| compound | space group | theory | result |
|---|---|---|---|
| Hf2Zr3N4 | P-3m1 | MACE-MPA-0 (machine-learned potential) | cell volume 119.5 Å³; number of atoms in the cell 9; volume per atom 13.28 Å³ |
| Ag5Au2Zn4 | C2/m | DFT (r2SCAN) | conventional cell volume 354.2 Å³; number of atoms in the cell 22 |
| ZrO2 | Pbcn | SevenNet-l3i5 (machine-learned potential) | cell volume (12 atoms) 155.3 Å³ |
| Y2MoN4 | P21/c | DFT (r2SCAN) | cell volume V 392.0 Å³; number of formula units Z 4 |
| TiWMn | I4mm | optB86b-vdW | unit cell volume 83.83 Å³; number of formula units Z 2; volume per atom 13.97 Å³ |
| Ca4Te3Br2 | C2/m | r²SCAN+rVV10 | volume of the conventional unit cell 601.9 Å³; number of atoms in the cell 18 |
| Ac3Os | P-3m1 | DFT (PBEsol) | volume of the unit cell 149.9 Å³; number of atoms in the cell 4 |
| NaInO2 | R-3m | AM05 | conventional cell volume (hexagonal axes) 150.8 Å³; number of formula units Z 3 |
| orthorhombic PdSe2 | - | OFR2 | cell volume V 261.5 Å³; number of formula units Z 4 |
| lacunar spinel AlV4S8 | F-43m | DFT (r2SCAN) | volume of the unit cell (52 atoms) 913.1 Å³ |
| kesterite Cu2ZnSnS4 | - | MACE-MPA-0 (machine-learned potential) | unit-cell volume 326.3 Å³; number of formula units Z 2 |
| Li4AsP3Se8 | Cm | DFT (PBEsol) | unit cell volume (Z = 2) 635.9 Å³ |
| SrPd5 | F-43m | DFT (LDA) | conventional cell volume 406.9 Å³; number of formula units Z 4 |
| AlWN2 | P63/mmc | DFT (PBEsol) | cell volume V 74.30 Å³; number of formula units Z 2; volume per atom 9.288 Å³ |
| Mn2TaSi | Fm-3m | DFT (PBE) | unit cell volume 202.2 Å³; number of atoms in the cell 16 |
| In6AlGa3P2As8 | C2 | MACE-MPA-0 (machine-learned potential) | volume of the unit cell (40 atoms) 1065 Å³ |
| Fe5Co3 | I4/mmm | hybrid DFT (HSE06) | unit cell volume (Z = 2) 190.7 Å³ |
| MnCo2In3 | P4/mmm | PET-OMat-S (machine-learned potential) | volume of the unit cell (Z = 1) 96.15 Å³ |
| Ge5As2Te8 | C2/m | r²SCAN+rVV10 | conventional cell volume (Z = 2) 803.4 Å³ |
| Sn5C4Ge | R3m | MACE-MPA-0 (machine-learned potential) | cell volume V (hexagonal axes) 551.2 Å³; number of formula units Z 3 |
| PbSi5N8 | Pm | GFN1-xTB (tight binding) | volume of the unit cell 172.8 Å³; number of atoms in the cell 14 |
| Zr2Ir | I4/mcm | DFT (PBEsol) | conventional cell volume 236.0 Å³; number of atoms in the cell 12 |
| TiVO4 | Pnc2 | PET-OMat-S (machine-learned potential) | cell volume (12 atoms) 124.4 Å³ |
| Ti4Mn2Si5 | Ibam | DFT (r2SCAN) | unit cell volume 606.3 Å³; number of formula units Z 4; volume per atom 13.78 Å³ |